Compound, Space group, Method, Remark, Result
Br₁₀Cu₃K₄, "I4/mmm, no. 139", r2SCAN+U+rVV10, -, E_hull 40 meV per atom; electronic DOS g(E_F) 0.30 per eV per atom; unrenormalised electronic heat capacity coefficient 11.9 mJ/(mol K²); mass per unit volume 4.09 g/cm^3
AuMgZn, "P6̄2m, no. 189", r2SCAN, -, E_hull 9 meV per atom; cohesion energy 2.61 eV atom⁻¹; electronic DOS g(E_F) 0.23 per eV per atom; unrenormalised electronic heat capacity coefficient 1.65 mJ/(mol K²); mass per unit volume 8.94 g/cm^3; DFT+SOC formation energy -0.428 eV atom⁻¹
AgBa₂NZn, "P2₁/m, no. 11", r2SCAN+rVV10, -, E_hull 75 meV per atom; cohesion energy 3.22 eV atom⁻¹; electronic DOS g(E_F) 0.53 per eV per atom; unrenormalised electronic heat capacity coefficient 6.30 mJ/(mol K²); mass per unit volume 5.69 g/cm^3
YSc5Mg6, Immm, r2SCAN, -, E_hull 13 meV per atom; cohesion energy 2.92 eV atom⁻¹; electronic DOS g(E_F) 1.16 per eV per atom; unrenormalised electronic heat capacity coefficient 32.8 mJ/(mol K²); mass per unit volume 2.64 g/cm^3
YB4, P4/mbm, "r2SCAN, quasi-harmonic to first order, at constant pressure, with the electrons' part, if any", -, constant-pressure heat capacity C_p at room temperature computed with the r2SCAN functional 73.0 J/(mol K)
BaLiTe₃U, "Cmcm, no. 63", r2SCAN+rVV10, -, E_hull 0.0 meV per atom; cohesion energy 4.36 eV atom⁻¹; electronic DOS g(E_F) 0.04 per eV per atom; unrenormalised electronic heat capacity coefficient 0.54 mJ/(mol K²); mass per unit volume 6.34 g/cm^3; DFT+SOC formation energy -1.442 eV atom⁻¹
BaAg2U2S7, I4/mmm, r2SCAN+rVV10, -, E_hull 25 meV per atom; cohesion energy 4.88 eV atom⁻¹; electronic DOS g(E_F) 0.14 per eV per atom; unrenormalised electronic heat capacity coefficient 4.0 mJ/(mol K²); mass per unit volume 6.20 g/cm^3; DFT+SOC formation energy -1.381 eV atom⁻¹
Al₄NiRh₂, "R3̄m, no. 166", PBEsol+DMFT, -, electronic specific heat coefficient 4.949 mJ/(mol K²)
AgMg₈Sc₂, "P4/mmm, no. 123", r2SCAN, -, E_hull 31 meV per atom; cohesion energy 2.28 eV atom⁻¹; electronic DOS g(E_F) 0.53 per eV per atom; unrenormalised electronic heat capacity coefficient 13.6 mJ/(mol K²); mass per unit volume 2.61 g/cm^3
Cu2ZrP2, P-3m1, PET-OMAD-S (machine-learned potential), -, wavenumber of the lowest-lying optical phonon at the Brillouin zone centre (negative if imaginary) 101.0 cm-1; α_V/3 (300 K) 11.23 ppm/°C; Grüneisen parameter at room temperature 1.764; heat capacity C_p at room temperature 114.60 J/(mol K); S(298.15 K) 151.35 J/(mol K)
AuIn₃Sr₃, "C2/m, no. 12", r2SCAN, -, E_hull 54 meV per atom; cohesion energy 2.89 eV atom⁻¹; electronic DOS g(E_F) 0.62 per eV per atom; unrenormalised electronic heat capacity coefficient 10.29 mJ/(mol K²); mass per unit volume 5.99 g/cm^3; DFT+SOC formation energy -0.616 eV atom⁻¹
GeMgO₈P₂, "C2/m, no. 12", PBEsol, -, wavenumber of the lowest-lying optical phonon at the Brillouin zone centre (negative if imaginary) 151.4 cm-1; average high-frequency dielectric constant 3.092; α_V/3 (300 K) 11.22 ppm/°C; Grüneisen parameter at room temperature 1.056; heat capacity C_p at room temperature 195.4 J/(mol K); S(298.15 K) 167.3 J/(mol K)
ordered Hf₂Fe₂CoRhAl₀.₅In₁.₅, "Fmm2, no. 42", PBEsol+DMFT, -, electronic specific heat coefficient 5.704 mJ/(mol K²)
GeIrMn, "P6̄2m, no. 189", r2SCAN, -, E_hull 7 meV per atom; cohesion energy 5.16 eV atom⁻¹; electronic DOS g(E_F) 0.26 per eV per atom; unrenormalised electronic heat capacity coefficient 1.83 mJ/(mol K²); mass per unit volume 11.79 g/cm^3; DFT+SOC formation energy -0.399 eV atom⁻¹
BCl₂I₃Nd₄, "C2/m, no. 12", r2SCAN+rVV10, 4f levels left out, E_hull 11 meV per atom; electronic DOS g(E_F) 0.39 per eV per atom; unrenormalised electronic heat capacity coefficient 9.2 mJ/(mol K²); mass per unit volume 5.26 g/cm^3; DFT+SOC formation energy -1.569 eV atom⁻¹
Co₂In₂SbSn, "Cm, no. 8", PBEsol+DMFT, -, electronic specific heat coefficient 14.514 mJ/(mol K²)